| Formula | Symmetry | Theory | Remark | Result |
|---|---|---|---|---|
| Ni4NpAs2 | P4_2/mnm, #136 | r2SCAN meta-GGA | - | unit-cell volume 198.2 Å³; number of atoms in the cell 14 |
| MgPb2SnS4 | C2/m | GGA-PBEsol | - | unit-cell volume 371.5 Å³; number of atoms in the cell 16; volume per atom 23.22 Å³ |
| magnesium cyanamide | C2/m, #12 | GGA-PBEsol | doubtful: it relaxed to a cell whose proportions differ from the given one's by over 8% | unit-cell volume 86.85 Å³; number of formula units Z 2; volume per atom 10.86 Å³ |
| Fe3V | I4/mmm, #139 | r2SCAN meta-GGA | doubtful | unit-cell volume (Z = 2) 97.49 Å³; volume per atom 12.19 Å³ |
| K2SeS4 | P41212 | r2SCAN meta-GGA | - | unit-cell volume 854.6 Å³; number of atoms in the cell 28 |
| HfTeHI | R3m, #160 | HSE06+D3 | - | unit-cell volume (hexagonal axes) 268.9 Å³; number of atoms in the cell 12; volume per atom 22.41 Å³ |
| Zn4GeTe5 | P3m1, #156 | r2SCAN+rVV10 | - | unit-cell volume 280.6 Å³; number of atoms in the cell 10 |
| Ta3LiO8 | P2_1/c, #14 | HSE06 hybrid DFT | - | unit-cell volume 550.6 Å³; number of formula units Z 4 |
| LiCsSi2 | Fd-3m, #227 | r2SCAN meta-GGA | - | unit-cell volume 1947 Å³; number of atoms in the cell 64 |
| AgBr3 | R-3m, #166 | GFN1-xTB (tight binding) | - | unit-cell volume (hexagonal axes) 377.9 Å³; number of formula units Z 3 |
| HgNaLiF6 | P312, #149 | SOGGA | - | unit-cell volume 114.9 Å³; number of formula units Z 1 |
| BaSr2Hg4 | Immm | SevenNet-l3i5 (machine-learned potential) | - | unit-cell volume (Z = 2) 489.6 Å³; volume per atom 34.97 Å³ |